Sr2Au (P-3m1) was studied in r2SCAN-L, where its unit cell volume (3 atoms) equals 126.0 Å³ and its volume per atom equals 42.01 Å³. Fe3Co2Ni (P2/m) was studied in PET-OMat-S (machine-learned potential), where its unit cell volume equals 68.68 Å³ and its number of formula units Z equals 1. Within r2SCAN+SOC, Cu3 Zn1 (P63/mmc) is found to have a unit cell volume of 95.14 Å³ and a number of atoms in the cell of 8. Within r2SCAN, Ga1 Se1 Zr1 (P4/nmm) is found to have a unit cell volume of 116.4 Å³ and a number of formula units Z of 2. Fr1 Hg1 Na1 S2 (I-4m2) was studied in r2SCAN, where its unit cell volume (Z = 2) equals 288.0 Å³. CsCdClI2 (Pmmm) was studied in PBE, where its unit cell volume (5 atoms) equals 195.4 Å³. Within PET-OMAD-S (machine-learned potential), NaLiZrSe3 (C2/m) is found to have a unit cell volume (24 atoms) of 524.0 Å³. Ag2 Pd1 Y3 (P4/mmm) was studied in r2SCAN+SOC, where its unit cell volume equals 137.9 Å³ and its number of formula units Z equals 1.